According to HSE06, Na_i at the Si$_{0.5}$Ge$_{0.5}$/Ge(001) heterointerface (1.55 × 10¹⁴ atoms per square centimeter) (remark: the alloy is an ordered stand-in) has an interfacial segregation energy (Ge bulk reference) of -0.06 eV, an interface segregation energy with respect to a bulk-like site in Si$_{0.5}$Ge$_{0.5}$ of -0.02 eV and a solute partitioning energy from germanium into Si$_{0.5}$Ge$_{0.5}$ of -0.03 eV.

According to HSE06, S substituting for Si at the type-B NiSi$_2$(111)/Si(111) interface (1.95 × 10¹⁴ atoms per square centimeter) (remark: a lone dopant may differ; an idealized interface; the same calculation in r2SCAN failed its lab check) has an interface segregation energy with respect to a bulk-like site in NiSi$_2$ of -1.23 eV and an electron Schottky barrier height shift, doped minus undoped of -0.45 eV.